zirconium aluminum tantalum oxide glass (Al/(Zr+Al+Ta) = 0.15, Ta/(Zr+Al+Ta) = 0.1) by r2SCAN+rVV10 (remark: a learned potential made the glass) → mean Born charge (Al) 3.12 e, mean Born charge (O) -2.47 e, mean Born charge (Ta) 5.86 e, mean Born charge (Zr) 5.11 e
AgGaxAl1−xO2 (x = 0.733) (space group R-3m, rhombohedral), random solid solution by r2SCAN meta-GGA → mean nearest neighbour distances (Ga–O) 1.99 Å, mean nearest neighbour distances (Al–O) 1.93 Å